| formula | space group | functional | remark | formation energy [eV/atom] |
|---|---|---|---|---|
| NbMnGe | No. 189 | DFT (r2SCAN) | - | -0.44 |
| Ca3SiSe5 | No. 62 | DFT (r2SCAN) | - | -1.63 |
| Hf3ZrC3N | No. 38 | AM05 | doubtful: it includes the strain energy of another functional's geometry | -1.31 |
| Pd3Cu | No. 139 | PET-OMat-S (machine-learned potential) | - | -0.07 |
| Sr2ZnAl3 | No. 25 | DFT (r2SCAN) | - | -0.25 |
| TaMoSi2As2 | No. 99 | hybrid DFT (HSE06) | - | -0.46 |
| Ru3Co2Ga5 | No. 166 | MACE-MPA-0 (machine-learned potential) | - | -0.30 |
| Ag2BeSiSe4 | No. 82 | r²SCAN+rVV10 | - | -0.47 |